DFT results

Q: What does DFT-r2SCAN give for Sc$_{2}$Rh$_{2}$Zn (space group Immm)?
A: The color coordinate L* is 75, the CIELAB red-green coordinate a* is 1, the b* is 0.00 and the C* value in CIELAB color space is 1.

Task: estimate the DFT-HSE06 result for Ag$_{2}$Zn$_{2}$F$_{7}$ (space group Fd$\bar{3}$m).
Answer: calculated energy gap for one spin direction 4.85 eV

Task: estimate the DFT-r2SCAN result for SrZrPt$_{2}$Zn$_{2}$ (space group P$\bar{3}$m1) (remark: metallic, and in good metals electrons carry most of the heat).
Answer: electronic thermal conductivity from the Wiedemann–Franz law at room temperature 20 W/(m·K), B/G ratio 3.42, longitudinal speed of sound 3.58 km s⁻¹, transverse sound velocity 1.64 km s⁻¹, average elastic wave velocity v$_{m}$ 1.85 km s⁻¹, Debye temperature (Θ$_{D}$) 200 K and minimum lattice contribution to the thermal conductivity 0.51 W/(m·K)

Q: What does DFT-HSE06 give for N at the S position in LaCuTeS (space group P2$_{1}$/c)?
A: The acceptor level (-/0) above E$_{v}$ is 0.01 eV and the acceptor level (-/0) below E$_{c}$ is 1.05 eV.